Computed values

r2SCAN with HSE06 band edges predicts that interstitial O in LaTaO4 in Cmc21 (in the growth that favours it most) (remark: further charges may be stable; The perfect crystal gains by a distortion that a defect or a carrier set off in the larger supercell, so it is probably unstable at 0 K, and these numbers are for the undistorted form) has a midgap formation energy of 1.51 eV. optB86b-vdW predicts that ThSbI in Pmmn, #59 has a theoretical direct band gap of 0.77 eV and a theoretical E_gap with SO coupling of 0.67 eV. r2SCAN+rVV10 predicts that C12H26Cl2N6O12Pd in P-1 has a density of states effective mass for electrons of 13 m_e, a N_c at room temperature of 1.2e+21 cm⁻³, an energy separation to the next conduction band of 0.04 eV, an effective mass of holes of 34 m_e, a m_dh* of 17 m_e and a hole effective density of states (Nv) at room temperature of 1.8e+21 cm⁻³. r²SCAN predicts that Ti2W2C3 in C2/m has an elastic tensor component C11 of 446 GPa, an elastic tensor component C12 of 167 GPa, an elastic tensor component C13 of 178 GPa, an elastic tensor component C22 of 453 GPa, an elastic tensor component C23 of 122 GPa and an elastic tensor component C33 of 580 GPa. r²SCAN predicts that Pr4As3Se in Cmmm has a V/N of 28 Å³/atom. HSE06 gives Ba2RuO5(OH) in Cm, #8 a theoretical direct band gap of 1.41 eV. r2SCAN+rVV10 with HSE06 band edges gives NbTe2(20-1)/Ca2Ge(001) (remark: this method failed a lab check: a barrier's change between two metals on one substrate) an electron barrier height of 0.762 eV and a hole barrier height of -0.0675 eV. r2SCAN with HSE06 band edges gives the O vacancy in α-bismuth tetratitanate (8f site at (0.18, 0.26, 0.72), most favorable growth conditions for the defect) (remark: further charges may be stable) a midgap formation energy of -0.26 eV. r²SCAN predicts that RbHfF5 in Cmce, #64 has an absolute value of eQV_zz/h at the hafnium nucleus of 1807 MHz and a max. NQR freq. (Hf) of 387 MHz. r²SCAN predicts that a neutral O interstitial in Sc2BiO in P4/nmm, #129 (32-atom supercell, referenced to the pure elements) has an energy of formation of -3.7 eV. HSE06 gives KCu2InCl8 in P-1 a theoretical bandgap of 2.9 eV. r2SCAN+rVV10 predicts that NaAg2Cl4 in Imma, #74 has a V/N of 22 Å³/atom. r2SCAN+rVV10 gives the (11-1) CuGaTeSe surface in Cc, #9 (outermost layer Cu, subsurface Se, from the bulk band edges) a surface ionization potential (IP) of 5.0 eV. r2SCAN+rVV10 shifted to the HSE06 gap predicts that Cs3Pm3PuS8 in R-3m has a long-wavelength refractive index of 2.14, an electronic part of the relative permittivity (ε_el) of 4.57, a n(589 nm) of 2.27, a long-wavelength Δn of 0.161, an optical birefringence at 589 nm of 0.261 and a threshold energy for direct absorption of 1 per micrometer of 2.36 eV. r²SCAN gives Zr3Cu4Sn6 in I4/mmm, #139 an average net Bader charge per Zr atom of 1.36 e, an average net Bader charge per Cu atom of -0.27 e and an average net Bader charge per Sn atom of -0.50 e. r2SCAN+U predicts that KCo3Fe(PO4)3 in Pnnm, #58 has an opposite-spin valence band edge below the VBM of 0.83 eV and an opposite-spin CBM relative to the overall CBM of 0.54 eV. r2SCAN+rVV10 gives Fr3Bi2Cl9 in P-3m1, #164 an average net Bader charge per Fr atom of 0.89 e, an average net Bader charge per Bi atom of 1.71 e and an average net Bader charge per Cl atom of -0.68 e. PET-MAD-S 1.6 (machine-learned potential) predicts that Sc3InAl2N6 in Amm2, #38 has a minimum optical phonon frequency ω_min at the Γ point (imaginary modes negative) of -130.8 cm⁻¹. HSE06 predicts that Ag2Al2Se3Te in C2, #5 (biaxial ε_∥ = -2%, (001) plane) has a theoretical minimum direct energy gap of 2.258 eV. r2SCAN+rVV10 predicts that C8H8I2NO2Rh in P-1, #2 has a Bader volume averaged over N sites of 10.4 Å^3, a Bader volume averaged over H sites of 6.2 Å^3, a Bader volume averaged over Rh sites of 20.5 Å^3, a Bader volume averaged over C sites of 10.6 Å^3, a Bader volume averaged over O sites of 21.1 Å^3 and a Bader volume averaged over I sites of 49.3 Å^3. r²SCAN predicts that Ca2IrCu3Sn4 in P-4m2 has a bandwidth of hyperbolic dispersion of 0.00 eV and a ⟨ε_2^inter⟩ (800–2500 nm) of 36. r²SCAN predicts that orthorhombic SrSnO3 in Pnma (at 300 K) has a cubic force at classical thermal amplitudes (% of harmonic) of 15, a percentage share of four-phonon interactions in the scattering of heat-conducting phonons of 11 and a tunnelling contribution as a percentage of thermal conductivity of 10. MGGAC predicts that a substitutional Ir impurity at the Pt site in LaPt2PdSi2 in C2/m, #12 (1/8 substitution) has a D(E) averaged from about 0.4 eV below to about 0.4 eV above E_F of 0.378 states/eV per atom. r2SCAN+rVV10 gives MnP-type platinum monosilicide a magnetic moment of 0.0 μB/atom.